DFT results

At the PBEsol level, a neutral P vacancy (site 3 of 4) in In5AlP6 [Pmm2] (24-atom cell) shows a computed E_LUMO − E_HOMO of 0.000 eV.
At the HISS level, a neutral In vacancy in monoclinic GaInN3Sc [Cc] (simulation box of 36 atoms) shows a computed E_LUMO − E_HOMO of 2.021 eV, a net spin magnetic moment per cell of 3 μ_B and a maximum site-projected spin moment of 0.700 μ_B.
At the r2SCAN+rVV10 level, a neutral Al vacancy (site 3 of 6) in trigonal Al3PSb2 [P3m1] (simulation box of 36 atoms) shows a computed E_LUMO − E_HOMO of 0.000 eV.
According to vdW-DF2, monoclinic ordered Cd0.2Hg0.6Zn0.2S [Cm] has a computed E_LUMO − E_HOMO of 0.000 eV.